Calculated properties

When RbRu2O5(OH) (Cm) is calculated with r²SCAN+rVV10, the total spin moment is 0.00 μB per formula unit. When CuAuF₄ (No. 12) is calculated with vdW-DF2, the total magnetic moment is 0.13 μB per formula unit. We ran PBEsol+SOC on Nb₃Co₂In₃ (No. 189) (remark: another spin order may be lower) and found that its total magnetic moment per formula unit is 1.97 μB. We ran DFT-PBE on BaMnPb₂ (No. 139) (remark: not the ground state) and found that its total spin moment is 3.75 μB/formula unit. We ran DFT-r2SCAN on LaPdSn₂ (No. 63) and found that its total magnetic moment is 0.00 μB per formula unit. We ran DFT-r2SCAN on Sc7Al3 (Cmmm) (remark: the magnetic order is undecided) and found that its net moment is 0.00 μB/formula unit. We ran DFT-r2SCAN on Pd₄Cu (No. 139) and found that its net magnetic moment is 1.07 μB/formula unit. We ran DFT-r2SCAN on ZnRh2O4 (Fd-3m) and found that its total magnetic moment is 0.00 μB/formula unit. We ran r²SCAN+U on Fe6OF11 (Amm2) and found that its net moment per formula unit is 1.00 μB. When RbGe (No. 142) is calculated with DFT-r2SCAN, the magnetic moment per formula unit is 0.00 μB. We ran r²SCAN+U on RbCu₅V₃O₁₃ (No. 2) (remark: the magnetic order is undecided) and found that its total magnetic moment is 0.00 μB per formula unit. We ran rev-vdW-DF2 on HgZn₇Sb₁₆F₆₄ (No. 12) and found that its net moment is 0.00 μB/formula unit. We ran r²SCAN+rVV10 on LiNdBi (No. 62) (remark: 4f moments left out; the magnetic order is undecided) and found that its magnetic moment is 0.00 μB per formula unit. When BeSi₁₆C₁₃N₂ (No. 6) is calculated with DFT-r2SCAN, the net moment is 0.00 μB/formula unit. When BaAg₂MoS₄ (No. 23) is calculated with BLYP (remark: not the ground state), the total magnetic moment per formula unit is 1.87 μ_B. When SbTe₂ (No. 164) is calculated with r²SCAN+D4, the magnetic moment per formula unit is 0.00 μB. We ran DFT-PBE on TiBiAl₂O₆ (No. 155) (remark: another spin order may be lower) and found that its magnetic moment is 1.0 μB/formula unit. We ran DFT-r2SCAN on HBO (No. 155) and found that its net magnetic moment is 0.00 μB per formula unit. When Fe₅Ni₃Ir₃Ga (No. 5) is calculated with DFT-PBEsol (remark: another spin order may be lower), the magnetic moment is 13.41 μB/formula unit. When MgPt₄Ni₄ (No. 139) is calculated with DFT-PBEsol (remark: another spin order may be lower), the total magnetic moment per formula unit is 2.00 μ_B. When Ho3RhAu2Cd3 (P-62m) is calculated with DFT-r2SCAN (remark: 4f moments left out), the total magnetic moment is 0.00 μB per formula unit. We ran DFT-r2SCAN on Mo₂O₅Cl₂ (No. 36) and found that its magnetic moment per formula unit is 0.00 μB. We ran r²SCAN0 on xenotime-type ScAsO₄ and found that its magnetic moment per formula unit is 0.00 μB. We ran DFT-r2SCAN on inverse Heusler Fe₂CoAl and found that its total magnetic moment is 6.2 μB/formula unit.